{"formula": "BaCaMg2Au4", "sg": "R-3m", "xc": "r²SCAN", "mean atoms-in-molecules (AIM) charge on Ba [e]": 1.29, "mean atoms-in-molecules (AIM) charge on Ca [e]": 1.43, "mean atoms-in-molecules (AIM) charge on Mg [e]": 1.51, "mean atoms-in-molecules (AIM) charge on Au [e]": -1.44}
{"formula": "monoclinic Al3 In1 N4", "sg": "Cm, no. 8", "case": "for T = 600 K", "xc": "r²SCAN", "percentage ratio of third-order to harmonic forces under classical thermal sampling": 19, "four-phonon share of heat-carrying phonon scattering in per cent": 6, "coherence contribution to lattice thermal conductivity in percent": 1}
{"formula": "CsHoS2", "sg": "R-3m", "case": "at 600 K", "xc": "r²SCAN+rVV10", "Λ_median of heat-carrying phonons [nm]": 13, "median group velocity of heat-carrying phonons [km/s]": 2.0, "median relaxation time of heat-carrying phonons [ps]": 5.6}
{"formula": "hexagonal Au6 In1 Mg1", "sg": "P-6m2, no. 187", "xc": "r²SCAN", "phonon-limited in-plane resistivity ρab at 300 K [μΩ·cm]": 12.51, "e-ph resistivity at 300 K (I ∥ c) [μΩ·cm]": 8.744, "λ": 0.468, "conduction-electron mean free path at 300 K [nm]": 10.67}
{"formula": "rhombohedral Rh4 Sc1 Zn1 Zr2", "sg": "R-3m, no. 166", "xc": "rMS-RPBEl", "calculated E_gap [eV]": 0.00}
{"formula": "tetragonal Cd1 S2 Zn1", "sg": "P-4m2, no. 115", "case": "In_{Cd}", "xc": "r²SCAN with HSE06 band edges", "transition level ε(+/0) measured from the VBM [eV]": 2.51, "transition level ε(+/0) measured down from the CBM [eV]": 0.03}
{"formula": "P63/mmc Mg(0001) on R-3m BaTiF6(11-20)", "xc": "r²SCAN+rVV10", "shortest nearest-neighbor distance across the interface [Å]": 1.97, "interfacial dipole energy [eV]": -0.710}
{"formula": "orthorhombic Al1 In2 N3", "sg": "Cmc2_1, no. 36", "case": "Vac_{Al}, chemical potential limit: equilibrium with host decomposition phases", "xc": "r²SCAN with HSE06 band edges", "remark": "further charges may be stable", "E_f(q = +3, EF = E_VBM) [eV]": 1.95, "E_f(q = +2, EF = E_VBM) [eV]": 3.06, "E_f(q = +1, EF = E_VBM) [eV]": 4.56, "E_f(q = -1, EF = E_VBM) [eV]": 8.50, "E_f(q = -2, EF = E_VBM) [eV]": 10.56, "E_f(q = -3, EF = E_VBM) [eV]": 13.08}
{"formula": "tetragonal Ge2 Hg1 Mg1 P4(1 0 3) surface", "sg": "I-4, no. 82", "xc": "r²SCAN+rVV10", "remark": "may be polar", "surface energy [J m⁻²]": 0.92}
{"formula": "NiCo4Pd", "sg": "P3m1", "xc": "r²SCAN", "formation energy [eV atom⁻¹]": 0.04}
{"formula": "Na2Ta2SeS3", "sg": "P3m1", "xc": "HSE", "calculated lowest direct band-gap energy E_dir [eV]": 1.611}
{"formula": "GaAlTe3", "sg": "Cc", "case": "Mg on Al's site, in the growth that favours it most", "xc": "r²SCAN+rVV10 with HSE06 band edges", "ΔHf (EF = E_VBM + Eg/2) [eV]": 0.39}
{"formula": "two-layer NbSe3", "xc": "r²SCAN+rVV10", "remark": "this method failed a lab check: work of separation", "W_sep [J m⁻²]": 0.428}
{"formula": "Sr2AgZn", "sg": "P21/m", "xc": "r²SCAN", "luminous transmittance T_lum for a 10 nm thin film [%]": 49, "width of the photon-energy range with hyperbolic dispersion [eV]": 0.00, "average interband contribution to Im(ε) in the 800–2500 nm range": 34}
{"formula": "tetragonal Ag8 Rh1", "sg": "I4/mmm, no. 139", "xc": "r²SCAN", "average QTAIM atomic volume of Rh [Å³]": 17.6, "average QTAIM atomic volume of Ag [Å³]": 16.7}
{"formula": "Y3Mg3Pt2Ga", "sg": "P-62m", "xc": "r²SCAN", "shear modulus [GPa]": 16.7, "Young's modulus E [GPa]": 46.6, "Poisson ratio": 0.40, "crystallographic density Dx [g/cc]": 6.82, "modulus of hydrostatic compression [GPa]": 71.8, "universal anisotropy index (5G_V/GR + KV/KR − 6)": 25}
{"formula": "Na3Y(CO3)3", "sg": "Ama2", "case": "at 300 K", "xc": "r²SCAN", "median group velocity of heat-carrying phonons [km/s]": 3.0}
{"formula": "tetragonal Ag4 Ga4 In1", "sg": "P4_2/nmc, no. 137", "xc": "r²SCAN", "intraband plasma frequency [eV]": 5.71, "vF,rms [×10⁵ m/s]": 9.32, "figure of merit ρ0λ [×10⁻¹⁶ Ω m²]": 14.5, "ħω_p,min [eV]": 4.73, "highest plasma frequency ωp in any direction [eV]": 6.14, "ρλ along the most favorable axis [×10⁻¹⁶ Ω m²]": 12.9}
{"formula": "tetragonal Ag3 Mn1 Sc4", "sg": "P4/mmm, no. 123", "xc": "r²SCAN", "mean atoms-in-molecules (AIM) charge on Sc [e]": 1.48, "mean atoms-in-molecules (AIM) charge on Mn [e]": -1.29, "mean atoms-in-molecules (AIM) charge on Ag [e]": -1.54}
{"formula": "PtTe", "sg": "R-3m", "xc": "r²SCAN+rVV10", "D(E) averaged from about 0.2 eV below to about 0.2 eV above EF [states/eV per atom]": 0.441, "average electron speed at the Fermi level [10⁵ m/s]": 8.312}
{"formula": "1L Bi2Se3 on a CoSi2(110) electrode", "xc": "r²SCAN+rVV10", "remark": "the sheet didn't stay whole", "unrelaxed interfacial cleavage energy [J m⁻²]": 1.561, "out-of-plane spacing between the 2D layer and the electrode [Å]": 2.263, "work function Φ of the contact [eV]": 4.989, "change in E_vac after adding the 2D layer [eV]": 0.003}
{"formula": "ZnS(110) [F-43m]/Zn2PN3(100) [Cmc2_1] stack", "xc": "r²SCAN+rVV10", "ideal work of separation [J m⁻²]": 0.677, "shortest nearest-neighbor distance across the interface [Å]": 1.99, "interfacial dipole energy [eV]": 1.10}
{"formula": "YAg(111) [Pm-3m]/Ga2O3(0001) [R-3c] stack", "xc": "r²SCAN+rVV10", "shortest nearest-neighbor distance across the interface [Å]": 2.30, "interfacial dipole energy [eV]": -1.19}
{"formula": "monoclinic Cu1 Hf1 Ta1 Te5", "sg": "P2_1/m, no. 11", "xc": "r²SCAN+rVV10", "cell volume per atom [Å³/atom]": 26.2}
{"formula": "cubic La1 Ru1", "sg": "Pm-3m, no. 221", "xc": "GGA-PBEsol", "remark": "doubtful", "average electron speed at the Fermi level [10⁵ m/s]": 5.736}
{"formula": "Mg3Sb2(10-11) [P-3m1]/B2O3(01-11) [P3_121] stack", "xc": "r²SCAN+rVV10", "ideal work of separation [J m⁻²]": 0.515, "shortest nearest-neighbor distance across the interface [Å]": 2.02, "interfacial dipole energy [eV]": 0.130}
{"formula": "rhombohedral NaCmSe2", "sg": "R-3m, no. 166", "xc": "r²SCAN+rVV10", "ab-plane effective electron mass [m_0]": 0.56, "me* along c [m_0]": 0.82}
{"formula": "hexagonal Ho1 In1 Pd1(11-21) surface", "sg": "P-62m, no. 189", "xc": "r²SCAN", "surface energy [J m⁻²]": 1.16}
{"formula": "hexagonal As1 Ir1 Y1", "sg": "P-62m, no. 189", "xc": "r²SCAN", "Y 4d PDOS at EF (states/eV/Y atom)": 0.41, "Ir 5d PDOS at EF (states/eV/Ir atom)": 0.44, "As 4s PDOS at EF (states/eV/As atom)": 0.029, "As 4p PDOS at EF (states/eV/As atom)": 0.17}
{"formula": "tetragonal Fe3 Mn1 N4", "sg": "I-42m, no. 121", "case": "Fe_{Mn}^{0}, periodic cell with 32 atoms", "xc": "PBEsol+DMFT", "largest long-lived d-shell local moment in the paramagnetic state [μ_B]": 1.046, "instantaneous d-shell moment (maximum over sites) [μ_B]": 2.180}
{"formula": "scheelite-type ScVO4", "sg": "I4_1/a, no. 88", "case": "Cl_{O}", "xc": "r²SCAN with HSE06 band edges", "remark": "further charges may be stable", "N_unpaired (q = +1)": 0.00, "N_unpaired (q = 0)": 1}
{"formula": "tetragonal Al2 Be1 S4", "sg": "I-4, no. 82", "xc": "r²SCAN", "formation energy [eV atom⁻¹]": -1.24}